Computed values

1. Fe2P-type Pt2Ge: PET-OMat-S (machine-learned potential) cell volume (9 atoms) 143.1 Å³, volume per atom 15.90 Å³
2. GeSnO4 (space group Cmmm): SevenNet-l3i5 (machine-learned potential) cell volume 133.8 Å³, number of atoms in the cell 12